| Formula | Method | Volume of the unit cell (Z = 2) [Å³] | Volume per atom [Å³] |
|---|---|---|---|
| tetragonal bismuth(III) oxybromide | rev-vdW-DF2 | 127.1 | 21.19 |